Within r²SCAN, MgCm2TiO6 (R-3, rhombohedral) is found to have a cell volume (hexagonal axes) of 352.2 Å³ and a number of atoms in the cell of 30.

Within GGA-PBEsol, Sc2CS (R3m, rhombohedral) is found to have a cell volume (hexagonal axes, 12 atoms) of 178.8 Å³ and a volume per atom of 14.90 Å³.

BaIrIn2 (Cmcm, orthorhombic) was studied in MACE-MPA-0 (machine-learned potential), where its cell volume (Z = 4) equals 428.6 Å³.

Within LDA, HgTe (P42/mnm) is found to have a cell volume (Z = 4) of 280.8 Å³.

HfRhSn (P-62c, hexagonal) was studied in GGA-PBE, where its cell volume equals 342.0 Å³ and its number of formula units Z equals 6.

Within r²SCAN, VTa4 (R-3m) is found to have a cell volume (hexagonal axes) of 257.4 Å³ and a number of formula units Z of 3.

Within r²SCAN, Sr2Au2In (P4/mbm, tetragonal) is found to have a cell volume of 278.3 Å³ and a number of formula units Z of 2.

CaCu2In (Fm-3m) was studied in r²SCAN, where its cell volume (Z = 4) equals 292.8 Å³.

KSrBiI6 (P312, trigonal) was studied in LDA, where its cell volume (9 atoms) equals 392.6 Å³.

Within GGA-PBE, hexagonal InFeO3 (P63/mmc) is found to have a cell volume (10 atoms) of 121.6 Å³.

Within PET-OMat-S (machine-learned potential), TaSn2 (I4/mcm) is found to have a cell volume of 274.3 Å³ and a number of atoms in the cell of 12.

Within MACE-MPA-0 (machine-learned potential), MgLa2CoC (P4/mmm, tetragonal) is found to have a cell volume of 109.3 Å³ and a number of formula units Z of 1.